Simulation summary

Calculations on AlTa₃C₂(10-10) surface (P6₃/mmc, #194) (C (out of TaC) termination above Ta (out of TaC) and TaAl) with r²SCAN yield an isotropic part of the surface stress tensor (positive for tension) of 1.2 N/m.

Calculations on the (0001) surface of HoB2 (P6/mmm) (ending in half a plane of Ho over 2 B) with r²SCAN yield an isotropic part of the surface stress tensor (positive for tension) of 3.9 N/m.

With r²SCAN, we obtain for Cu₂Sr₂O₅(010) surface (Pbam, #55) (a half layer of O termination above O and Cu) an isotropic part of the surface stress tensor (positive for tension) of 0.4 N/m.

With r²SCAN, we obtain for Cr₂CoSe₄(100) surface (C2/m, #12) (a half layer of Co termination above Se) an isotropic part of the surface stress tensor (positive for tension) of 0.0 N/m.

With r²SCAN, we obtain for the (001) surface of SrRhSi2 (P21/m) (ending in Si over Sr) an isotropic part of the surface stress tensor (positive for tension) of -0.4 N/m.

With r²SCAN, we obtain for the (110) surface of DyCrO4 (I41/amd) (ending in 2 O over DyCr) an isotropic part of the surface stress tensor (positive for tension) of 1.4 N/m.

Calculations on NiScSi(101) surface (Pnma, #62) (Sc₂Si termination above Ni) with r²SCAN yield an isotropic part of the surface stress tensor (positive for tension) of 0.5 N/m.

Calculations on the (10-10) surface of La2TeS2 (P-3m1) (ending in half a plane of Te over LaS) with r2SCAN+rVV10 yield an isotropic part of the surface stress tensor (positive for tension) of 0.2 N/m.

Calculations on Ga₃Y₅(021) surface (C2/m, #12) (Y termination above Y and Ga) with r²SCAN yield an isotropic part of the surface stress tensor (positive for tension) of 0.6 N/m.

With r2SCAN+rVV10, we obtain for Co₂Pr₂I(10-11) surface (P6₃/mmc, #194) (Pr termination above Co, Co, Pr and I) an isotropic part of the surface stress tensor (positive for tension) of 0.5 N/m.

Calculations on rhombohedral nickel subsulfide(10-11) surface (NiS termination above Ni) with r²SCAN yield an isotropic part of the surface stress tensor (positive for tension) of 1.1 N/m.

Calculations on In₂Te₂S(010) surface (Imm2, #44) (InTe termination above S) with r2SCAN+rVV10 yield an isotropic part of the surface stress tensor (positive for tension) of 0.4 N/m.

Calculations on Ni₅Ba₂Ge₄(100) surface (C2/m, #12) (Ba termination above Ni) with r²SCAN yield an isotropic part of the surface stress tensor (positive for tension) of 1.4 N/m.